compound, method, result
In0.25Ga0.75As/In0.6875Ga0.3125As on InP(001), HSE06+SOC, CBO (In0.6875Ga0.3125As − In0.25Ga0.75As) -0.164 eV; VBO (In0.25Ga0.75As − In0.6875Ga0.3125As) 0.033 eV; calculated energy gap of In0.25Ga0.75As 0.609 eV; calculated energy gap of In0.6875Ga0.3125As 0.477 eV
"Si0.34375Ge0.53125Sn0.125/Ge, strained to Ge (001)", HSE06+SOC, CBO (Ge − Si0.34375Ge0.53125Sn0.125) 0.000 eV; VBO (Si0.34375Ge0.53125Sn0.125 − Ge) -0.101 eV; calculated energy gap of Si0.34375Ge0.53125Sn0.125 0.817 eV; calculated energy gap of Ge 0.716 eV